Simulation summary

monoclinic PbCd3S4 [Cm, no. 8] was studied in PBEsol, where its volume of the unit cell equals 842.7 Å³ and its number of formula units Z equals 4.